Compound  Symmetry  Case  Method  Result
Tl₂Ga₂AlAs₅  I4̄m2  -  PET-OMAD-S (machine-learned potential)  lowest optical phonon at the zone centre (negative if imaginary) 29.33 cm⁻¹
SrCaScAgTe₄  P2/m  -  r2SCAN  bulk modulus 46 GPa
NaCoVSe3  P21/m  -  r2SCAN with spin–orbit coupling  magnetic anisotropy constant 1.32 MJ/m³; magnetic anisotropy energy 0.50 meV per magnetic atom; spin magnetisation 0.07 T
film of TaNi₂ on c-BN(110)  -  -  r2SCAN  interface energy 3.82 J/m²
vertical LaOCl/ZrSeS heterostructure of monolayers  -  -  HSE06 with r2SCAN's spin-orbit shift  calculated lower sheet's gap 1.38 eV; calculated upper sheet's gap 5.90 eV
Pb₃(BO₃)₂  C2/m  -  G0W0@r2SCAN (with r2SCAN's spin-orbit coupling added)  calculated least direct gap by G0W0 with spin-orbit coupling 4.52 eV; calculated excess of the least direct gap over the band gap by G0W0 with spin-orbit coupling 0.17 eV
ScNiIn₂  Cmcm  -  r2SCAN  quadrupole coupling size (Ni) 8.69 MHz; highest NQR line (Ni) 4.82 MHz; field gradient Vzz (In) 8.20 ×10²¹ V/m²; field gradient's asymmetry (In) 0.01; quadrupole coupling size (In) 153 MHz; highest NQR line (In) 25.5 MHz
Bi₅Cu₂O₁₂  C2/m  -  r2SCAN+U  nearest neighbours (Cu–O) 1.98 Å; nearest neighbours (Bi–O) 2.13 Å
Sr₂LuWO₆  C2/m  neutral native Sr interstitial, 30-atom simulation cell  r2SCAN  density of states within about 0.4 eV of the Fermi level 0.382 states/eV per atom
ScRhBi₂  P4/nmm  -  r2SCAN  formation energy -0.46 eV per atom
Na₂PmPuTe₄  P2/m  -  r2SCAN+rVV10  electron mass (at 5° from a) 4.6 m_e; electron mass (along b) 16 m_e; electron mass (at 5° from the normal to the ab plane) 38 m_e
In3AsSe6  P-1  -  phonons at Γ and the response to a field (r2SCAN+rVV10)  static permittivity, as AMSET was given it 16.4; polar phonon's effective energy 20 meV
V₅RhGe₂  P4̄m2  -  r2SCAN  interband ε2 (0.5 eV) 65; interband ε2 (0.75 eV) 46; interband ε2 (1 eV) 50; interband ε2 (1.25 eV) 53; interband ε2 (1.5 eV) 47; interband ε2 (2 eV) 29
TiNbCu  P4/nmm  -  r2SCAN  electrons per atom (filled shells, Ti 3d) 2.9; band centre from the Fermi level (filled shells, Ti 3d) -1.55 eV; electrons per atom (filled shells, Nb 4d) 4.4; band centre from the Fermi level (filled shells, Nb 4d) -1.72 eV; electrons per atom (filled shells, Cu 3d) 9.7; band centre from the Fermi level (filled shells, Cu 3d) -3.37 eV
Ag2P2O7  C2/m  (11-1) surface, ending in O over O, from the bulk band edges  r2SCAN  surface ionization energy 7.83 eV
chalcopyrite BeGeN₂ (101) surface  -  terminated by half a layer of N, with Be beneath  r2SCAN  surface energy 3.42 J/m²
CdAlAsSe  R3m  substitutional N impurity at the Se site, in the growth environment that most promotes this defect  r2SCAN+rVV10 with HSE06 band edges  formation energy with Fermi level in mid gap 2.65 eV
CoNi₃Si₈  Pm3̄m  -  r2SCAN  highest mode slope 4.2 cm-1/GPa; highest mode Gruneisen parameter 1.68; least Gruneisen parameter of modes from 50 cm-1 1.43; bulk modulus 177 GPa
cubic Y2O3  Ia-3  N on O's site next to a vacancy of O  HSE06  metastable transition level above valence band (+4/+3) 1.50 eV; metastable transition level below conduction band (+4/+3) 4.16 eV; metastable transition level above valence band (+3/+2) 1.38 eV; metastable transition level below conduction band (+3/+2) 4.28 eV
BaMgBiF  P4/nmm  -  PET-MAD-S 1.6 (machine-learned potential)  shear modulus (Hill average) 21.74 GPa; Young's modulus (Hill average) 54.59 GPa; elastic constant C11 78.88 GPa; elastic constant C12 13.17 GPa; elastic constant C13 27.13 GPa; elastic constant C33 46.62 GPa
Chevrel phase CeMo₆S₈  -  at T = 300 K  r2SCAN  frequency below which heat is carried (50%) 48 cm-1; frequency below which heat is carried (90%) 121 cm-1
Cs₂GaAlSe₄  C2  -  r2SCAN+rVV10  quadrupole coupling size (Al) 0.792 MHz; highest NQR line (Al) 0.238 MHz
InAl₃P₄  P4̄3m  -  r2SCAN  largest Pockels coefficient 1.39 pm/V; largest n3r 30.7 pm/V; largest n3r over the permittivity along the field 3.00 pm/V; refractive index 2.801
V₂FeCo₂  Cmc2₁  -  r2SCAN  plasma frequency 2.09 eV; rms Fermi velocity 1.82 ×10⁵ m/s; resistivity times mean free path 22.0 ×10⁻¹⁶ Ω m²; lowest plasma frequency 0.97 eV; highest plasma frequency 2.92 eV; resistivity times mean free path along best axis 12.4 ×10⁻¹⁶ Ω m²